Calculated properties

Crystal	Space group	System	Method	Remark	Result
melt-quenched amorphous Fe0.61B0.31Zr0.08	-	-	r2SCAN meta-GGA	a learned potential made the glass	harmonic heat capacity at 100 K 0.219 kJ/(kg K); harmonic heat capacity at 150 K 0.320 kJ/(kg K); harmonic heat capacity at 200 K 0.387 kJ/(kg K); harmonic heat capacity at 250 K 0.431 kJ/(kg K); harmonic heat capacity at 300 K 0.460 kJ/(kg K); harmonic heat capacity at 400 K 0.496 kJ/(kg K)
NH4Al(CO3)(OH)2	Pnma	-	r²SCAN+rVV10	-	square root of the per-axis mean-square displacement (MSD) of N at 0 K 0.071 Å; square root of the per-axis mean-square displacement (MSD) of H at 0 K 0.136 Å; square root of the per-axis mean-square displacement (MSD) of Al at 0 K 0.048 Å; square root of the per-axis mean-square displacement (MSD) of C at 0 K 0.054 Å; square root of the per-axis mean-square displacement (MSD) of O at 0 K 0.061 Å
hexagonal MgZnSn	No. 186	-	r2SCAN meta-GGA	-	mean imaginary dielectric constant ε₂ due to interband transitions at wavelengths of 800 to 2500 nm 19
RbGeI3	P212121	-	HSE06 hybrid DFT	-	high-frequency dielectric constant 5.02; index of refraction 2.24; n_max − n_min 0.213; reflectance R (hν < Eg) 0.147; electronic polarizability 26.1 Å³ per formula unit
cubic Ti2MnRh	No. 225	-	r2SCAN meta-GGA	-	CIE 1976 lightness 83; color coordinate a* -2; CIELAB b* (+ yellow, − blue) -2; CIELAB chroma C* 3
hexagonal ScAl3C3	No. 194	-	DFT (PBEsol)	-	lowest optical-branch frequency at the BZ center (negative for an imaginary mode) 69.94 cm^-1
monoclinic LaGaSe2	No. 6	-	the study of doping limits (r²SCAN, against HSE06's band edges)	-	n-type doping limit below the conduction band minimum 0.11 eV
Tl3BS3	P21/m	Be on B's site, in the growth that favours it most	r²SCAN with HSE06 band edges	further charges may be stable	formation energy at the VBM for charge state +1 1.00 eV; formation energy at the VBM for charge state -1 1.24 eV
Ba2CaGa2As4	C2/m	holes	r²SCAN with spin–orbit coupling	The undoped crystal's own electrons and holes change the coefficient by 10 μV/K or more up to 10¹⁸ per cm³ at 300 K, up to 10²⁰ at 600 K and up to 10²⁰ at 900 K, and the second set's often at heavier doping and lower temperature too. Those values, of which some even have their sign reversed, hang on the gap, and on giving electrons and holes the same relaxation time. r2SCAN usually makes a gap too narrow. HSE06 gives these bands a gap of 0.52 eV	S (300 K, doping 1e+18 cm⁻³) 290 uV/K; S (300 K, doping 1e+19 cm⁻³) 375 uV/K; S (300 K, doping 1e+20 cm⁻³) 195 uV/K; S (300 K, doping 1e+21 cm⁻³) 53 uV/K
tetragonal Cu2CdSiSe4	No. 121	-	r²SCAN with spin–orbit coupling	The undoped crystal's own electrons and holes change the coefficient by 10 μV/K or more up to 10¹⁹ per cm³ at 900 K, and the second set's often at heavier doping and lower temperature too. Those values hang on the gap, and on giving electrons and holes the same relaxation time. r2SCAN usually makes a gap too narrow. HSE06 gives these bands a gap of 1.45 eV	intrinsic electrical conductivity divided by the relaxation time at 600 K 0.0051 ×10¹⁸ per Ω m s; intrinsic electrical conductivity divided by the relaxation time at 900 K 0.10 ×10¹⁸ per Ω m s
monoclinic Na3LiCuTeO6	No. 5	-	r2SCAN meta-GGA	-	net magnetic moment μ 0.08 μB/atom
tetragonal YRhGa3Ge	No. 107	-	r2SCAN meta-GGA	-	plasma frequency 4.02 eV; RMS Fermi velocity 6.79 ×10⁵ m/s; electrical resistivity times electron MFP 21.3 ×10⁻¹⁶ Ω m²; minimum plasma frequency 2.53 eV; highest plasma frequency ωp in any direction 4.58 eV; ρλ product along the best axis 16.6 ×10⁻¹⁶ Ω m²
orthorhombic BiVO4	No. 52	neutral vacancy on the O sublattice (3-fold site), 48-atom host supercell, chemical potentials taken from the elemental phases	DFT (PBEsol)	-	formation energy 3.53 eV
Mg4Zn3O7	R-3m	R-3m order with 14% unlike pairs	r2SCAN meta-GGA	-	unit-cell parameter a 2.991 Å; cell length c 51.34 Å; D_calc 5.075 g/cm3; nearest-neighbor distance averaged over all atoms 2.111 Å
monoclinic ZrO2	No. 14	defect pair of a Mg atom occupying a Zr lattice site and a Ta atom occupying a Zr lattice site	HSE06 hybrid DFT	the host may rearrange around Mg_Zr–Ta_Zr(+1)	transition level ε(+/−) measured from the VBM 1.17 eV; transition level ε(+/−) measured down from the CBM 4.04 eV
Li2GeO3	Cmc21	Li vacancy	HSE06 hybrid DFT	further charges may be stable	transition level ε(+/0) measured from the VBM 0.89 eV; transition level ε(+/0) measured down from the CBM 4.78 eV; transition level ε(0/−) measured from the VBM 1.38 eV; transition level ε(0/−) measured down from the CBM 4.29 eV
orthorhombic V6MoCr	No. 65	-	r²SCAN with spin–orbit coupling	-	orbital moment per Mo atom (M ∥ a) -0.003 Bohr magnetons; orbital moment μL of Mo for b-axis magnetisation -0.003 Bohr magnetons
orthorhombic TlLaCdSe3	No. 63	-	r²SCAN+rVV10	-	per-atom electron population of the occupied Cd(4d) states 10; centroid of the occupied Cd 4d PDOS (E_VBM = 0) -8.19 eV; per-atom electron population of the occupied Se(4p) states 4.7; centroid of the occupied Se 4p PDOS (E_VBM = 0) -1.65 eV
orthorhombic FeNp2N3	No. 71	-	r2SCAN meta-GGA	-	electric field gradient Vzz at Fe 0.89 ×10²¹ V/m²; EFG asymmetry parameter η at the Fe site 0.17
tetragonal Sc12MgAl3	No. 123	-	r2SCAN meta-GGA	-	elastic shear modulus 41.2 GPa; Young's modulus E 101 GPa; Poisson ratio (ν) 0.23; D_calc 2.97 g/cm3; bulk modulus 61.8 GPa; universal elastic anisotropy (AU) 0.42
I41/amd Sn(101) on Fm-3m PrH2(111)	-	-	r²SCAN+rVV10	-	work of separation 1.35 J/m^2; shortest interfacial contact distance 3.18 Å; contact potential difference Φ(Sn) − Φ(PrH2) 1.22 eV
Pd4In3Al	R3	-	vdW-DF-cx	-	N(E) within ~0.4 eV of EF 0.297 states/eV per atom
monoclinic UOBr2	No. 8	-	r²SCAN+rVV10	-	me*[100] 4.9 mₑ; effective mass of electrons along the crystallographic b axis 12 mₑ; conduction-band effective mass normal to the (001) plane 32 mₑ
orthorhombic LaAu7Zn5	No. 44	-	r2SCAN meta-GGA	-	unscreened Drude ħω_p 4.71 eV; lowest bare plasma energy over all polarisations 4.36 eV; lowest plasmon energy 11.17 eV; negative of the ratio of the real to the imaginary part of the permittivity at 633 nm 0.85; αs (opaque sample) 28 %; light transmittance τv of a 10 nm layer 25 %
Cd3BeTe4	I-42m	Al on Be's site	HSE06 hybrid DFT	-	transition level ε(+/0) measured from the VBM 2.05 eV; transition level ε(+/0) measured down from the CBM 0.02 eV
CdCuSi	F-43m	-	DFT-LDA	-	formation enthalpy 0.24 eV per atom
CaB2HfO6	R-3c	-	r2SCAN meta-GGA	-	mh* (harmonic average over directions) 2.118 mₑ
rhombohedral ZnCoFe4O8	No. 160	-	r²SCAN+U	-	VB effective density of states at 300 K 1.1e+20 cm⁻³; energy separation to the next valence band of the same spin 0.46 eV; energy separation between the spin-up and spin-down valence-band maxima 0.54 eV
Fm-3m Au(100) on F-43m CdTe(100)	-	-	r²SCAN+rVV10	this method failed a lab check: work of separation	work of separation 1.37 J/m^2
triclinic MgTiO3(100)	No. 2	10.0-Å-thick slab	r2SCAN meta-GGA	-	surface energy γ 0.89 J/m^2
tetragonal Y3ScRu4	No. 123	-	r2SCAN meta-GGA	-	CIE 1976 lightness 71; color coordinate a* -1; CIELAB b* (+ yellow, − blue) 8; CIELAB chroma C* 8
half-Heusler YPdSb	-	As atom occupying a Sb lattice site, Δμ at the growth limit of lowest defect ΔHf	r²SCAN with HSE06 band edges	-	formation energy (EF = Eg/2) 0.42 eV